{"compound": "Pb2SnTiS6", "space_group": "Pmm2", "method": "LDA", "conventional cell volume (10 atoms) [Å³]": 241.2}